{"compound": "beta-LiAsSe2", "method": "r²SCAN+rVV10", "volume of the unit cell (Z = 4) [Å³]": 350.9, "volume per atom [Å³]": 21.93}
{"compound": "NaLiAl2Se4", "space_group": "P4/mmm, no. 123", "method": "PBE", "unit cell volume [Å³]": 157.5, "number of formula units Z": 1}
{"compound": "PbGe2SeTe2", "space_group": "P3m1, no. 156", "method": "LDA", "unit cell volume (6 atoms) [Å³]": 158.7, "volume per atom [Å³]": 26.46}
{"compound": "Y2RuAg", "space_group": "P4/mmm", "method": "r2SCAN", "volume of the unit cell [Å³]": 87.00, "number of atoms in the cell": 4}
{"compound": "t-HfO2", "method": "PBE", "cell volume (6 atoms) [Å³]": 67.81}
{"compound": "CdZnGeO4", "space_group": "Pmc21, no. 26", "method": "PBEsol", "volume of the unit cell (Z = 2) [Å³]": 149.2, "volume per atom [Å³]": 10.66}
{"compound": "RhNiCuZn", "space_group": "F-43m, no. 216", "method": "r²SCAN+rVV10", "volume of the conventional unit cell (Z = 4) [Å³]": 193.2, "volume per atom [Å³]": 12.07}
{"compound": "CrMoC2", "space_group": "R-3m, no. 166", "method": "SevenNet-l3i5 (machine-learned potential)", "conventional cell volume (hexagonal axes) [Å³]": 114.8, "number of atoms in the cell": 12}
{"compound": "SrMgSn", "space_group": "Pnma", "method": "PET-OMAD-S (machine-learned potential)", "conventional cell volume (Z = 4) [Å³]": 344.5, "volume per atom [Å³]": 28.71}
{"compound": "Sr3Ca3SnS8", "space_group": "R-3m, no. 166", "method": "PBEsol", "conventional cell volume (hexagonal axes, 45 atoms) [Å³]": 1149}
{"compound": "Sc2Ru3Al", "space_group": "Cmmm, no. 65", "method": "PET-MAD-S 1.6 (machine-learned potential)", "unit-cell volume [Å³]": 184.3, "number of formula units Z": 2, "volume per atom [Å³]": 15.36}
{"compound": "FeV3(PO4)6", "space_group": "R3, no. 146", "method": "r²SCAN+U", "unit cell volume (hexagonal axes) [Å³]": 1288, "number of atoms in the cell": 102, "volume per atom [Å³]": 12.63}